MgCoAs2O7 (P21/c) | r²SCAN+U shifted to the HSE06 gap | lowest photon energy with direct absorption coefficient α_dir ≥ 1 μm⁻¹ 4.54 eV | computed energy difference ΔE (absorption onset minus band gap) 0.53 eV | lowest photon energy with direct absorption coefficient α_dir ≥ 10 μm⁻¹ 5.70 eV | α at 589 nm (direct transitions only) 0.00 per μm | theoretical maximum power conversion efficiency of a 0.5 μm thick solar cell from direct absorption 0.0 %
tetragonal La₂O₂ICl (P4mm) | r²SCAN shifted to the HSE06 gap + spin-orbit coupling | lowest photon energy with direct absorption coefficient α_dir ≥ 1 μm⁻¹ 5.07 eV | computed energy difference ΔE (absorption onset minus band gap) 0.50 eV | lowest photon energy with direct absorption coefficient α_dir ≥ 10 μm⁻¹ 5.50 eV | α at 589 nm (direct transitions only) 0.00 per μm | theoretical maximum power conversion efficiency of a 0.5 μm thick solar cell from direct absorption 0.0 %
CsNpF8 (P4/nmm) | r²SCAN shifted to the HSE06 gap + spin-orbit coupling | lowest photon energy with direct absorption coefficient α_dir ≥ 1 μm⁻¹ 2.76 eV | computed energy difference ΔE (absorption onset minus band gap) 0.04 eV | lowest photon energy with direct absorption coefficient α_dir ≥ 10 μm⁻¹ 3.26 eV | α at 589 nm (direct transitions only) 0.00 per μm | theoretical maximum power conversion efficiency of a 0.5 μm thick solar cell from direct absorption 7.5 %
C16H10CuN12 (P-1) | r²SCAN+rVV10 shifted to the HSE06 gap | lowest photon energy with direct absorption coefficient α_dir ≥ 1 μm⁻¹ 3.54 eV | computed energy difference ΔE (absorption onset minus band gap) 0.01 eV | lowest photon energy with direct absorption coefficient α_dir ≥ 10 μm⁻¹ 4.99 eV | α at 589 nm (direct transitions only) 0.00 per μm | theoretical maximum power conversion efficiency of a 0.5 μm thick solar cell from direct absorption 1.1 %
rhombohedral Cs₆NpO₆ (R-3) | r²SCAN shifted to the HSE06 gap | lowest photon energy with direct absorption coefficient α_dir ≥ 1 μm⁻¹ 4.71 eV | computed energy difference ΔE (absorption onset minus band gap) 1.26 eV | lowest photon energy with direct absorption coefficient α_dir ≥ 10 μm⁻¹ 5.09 eV | α at 589 nm (direct transitions only) 0.00 per μm | theoretical maximum power conversion efficiency of a 0.5 μm thick solar cell from direct absorption 0.0 %
monoclinic K₂VCl₄F₂ (C2/m) | r²SCAN+U shifted to the HSE06 gap | lowest photon energy with direct absorption coefficient α_dir ≥ 1 μm⁻¹ 3.16 eV | computed energy difference ΔE (absorption onset minus band gap) 0.10 eV | lowest photon energy with direct absorption coefficient α_dir ≥ 10 μm⁻¹ 3.64 eV | α at 589 nm (direct transitions only) 0.00 per μm | theoretical maximum power conversion efficiency of a 0.5 μm thick solar cell from direct absorption 3.0 %
orthorhombic YBO₃ (Ama2) | r²SCAN shifted to the HSE06 gap | lowest photon energy with direct absorption coefficient α_dir ≥ 1 μm⁻¹ 7.04 eV | computed energy difference ΔE (absorption onset minus band gap) 0.68 eV | lowest photon energy with direct absorption coefficient α_dir ≥ 10 μm⁻¹ 7.52 eV | α at 589 nm (direct transitions only) 0.00 per μm | theoretical maximum power conversion efficiency of a 0.5 μm thick solar cell from direct absorption 0.0 %
triclinic C₈H₁₂O₅ (P-1) | r²SCAN+rVV10 shifted to the HSE06 gap | lowest photon energy with direct absorption coefficient α_dir ≥ 1 μm⁻¹ 4.46 eV | computed energy difference ΔE (absorption onset minus band gap) 0.03 eV | lowest photon energy with direct absorption coefficient α_dir ≥ 10 μm⁻¹ 4.61 eV | α at 589 nm (direct transitions only) 0.00 per μm | theoretical maximum power conversion efficiency of a 0.5 μm thick solar cell from direct absorption 0.0 %
triclinic C₁₈H₂₀B₂F₆MnN₁₂Sb (P-1) | r²SCAN+rVV10 shifted to the HSE06 gap | lowest photon energy with direct absorption coefficient α_dir ≥ 1 μm⁻¹ 4.91 eV | computed energy difference ΔE (absorption onset minus band gap) 1.38 eV | lowest photon energy with direct absorption coefficient α_dir ≥ 10 μm⁻¹ 5.50 eV | α at 589 nm (direct transitions only) 0.00 per μm | theoretical maximum power conversion efficiency of a 0.5 μm thick solar cell from direct absorption 0.0 %
VBrCl (P3m1) | r²SCAN+U+rVV10 shifted to the HSE06 gap | lowest photon energy with direct absorption coefficient α_dir ≥ 1 μm⁻¹ 4.28 eV | computed energy difference ΔE (absorption onset minus band gap) 0.07 eV | lowest photon energy with direct absorption coefficient α_dir ≥ 10 μm⁻¹ 5.42 eV | α at 589 nm (direct transitions only) 0.00 per μm | theoretical maximum power conversion efficiency of a 0.5 μm thick solar cell from direct absorption 0.0 %
rhombohedral Zn₃TeO₆ (R3) | r²SCAN shifted to the HSE06 gap | lowest photon energy with direct absorption coefficient α_dir ≥ 1 μm⁻¹ 3.94 eV | computed energy difference ΔE (absorption onset minus band gap) 0.69 eV | lowest photon energy with direct absorption coefficient α_dir ≥ 10 μm⁻¹ 4.66 eV | α at 589 nm (direct transitions only) 0.00 per μm | theoretical maximum power conversion efficiency of a 0.5 μm thick solar cell from direct absorption 0.5 %
gibbsite Al(OH)3 (P21/c) | r²SCAN+rVV10 shifted to the HSE06 gap | lowest photon energy with direct absorption coefficient α_dir ≥ 1 μm⁻¹ 7.33 eV | computed energy difference ΔE (absorption onset minus band gap) 0.13 eV | lowest photon energy with direct absorption coefficient α_dir ≥ 10 μm⁻¹ 8.08 eV | α at 589 nm (direct transitions only) 0.00 per μm | theoretical maximum power conversion efficiency of a 0.5 μm thick solar cell from direct absorption 0.0 %